DFT results

SbOF3 in P-1 / r²SCAN+rVV10 and r²SCAN / electron–LO-phonon coupling constant α_e: 3.54 / E_b (electron polaron): 178 meV / electron-polaron mass m_pol: 1.6 m_0 / hole Fröhlich parameter α_h: 14.5 / mean energy of the longitudinal polar phonons: 48 meV
Sr12Al14O33 in I-4 / r2SCAN / net magnetization: 0.0 μB per atom
K2PtTe2(010) in Immm, Te-terminated, with K2Pt beneath / r²SCAN+rVV10 / outward displacement of the outermost Te atoms relative to the slab centre: -0.09 Å
fergusonite YNbO4 in C2/c, gap: HSE06, wavelength: 589, thickness: 500 / r²SCAN with independent particles and HSE06's gap / spread of the absorption onset energy E_onset between polarisations: 0.24 eV / absorption coefficient at 589 nm: 0.00 per μm / theoretical maximum solar cell efficiency for a film 500 nm thick: 0.0 % / ε_∞ (IPA): 4.38 / constringence: 36.4
CaLaPTe(11-20) in R3m, film thickness 15.1 Å / LDA / calculated direct gap E_g,dir: 0.606 eV
Rh5ZnGa4 in P4/mmm / r2SCAN / ⟨q_Bader⟩(Rh): -0.64 e / ⟨q_Bader⟩(Zn): 0.48 e / ⟨q_Bader⟩(Ga): 0.69 e
CdSbBr in P2_1/m, lattice parameters set to CdSbI values / HSE06+D3(BJ) / calculated E_gap: 0.7 eV
CsBiUO6 in Imma / HSE06 / calculated direct band gap: 2.29 eV / calculated E_gap with SO coupling: 2.15 eV / calculated spin-orbit-corrected direct band-gap energy: 2.15 eV
Ba2LaTaO6 in Fm-3m / r2SCAN / E_f: -3.4 eV per atom
BiScIn2S6 in P21/m / r²SCAN+rVV10 / ionization potential of the 2D sheet: 3.90 eV / monolayer electron affinity: 3.47 eV / out-of-plane distance between a layer's outermost nuclei: 11.51 Å / stacking period per layer in the parent crystal: 10.10 Å / closest atomic contact between neighboring layers: 3.13 Å
PtCl2Br2 in P2/m / rVV10 / calculated E_gap: 0.4 eV
Au2S in Pn-3m / M05-2X / calculated direct gap E_g,dir: 5.332 eV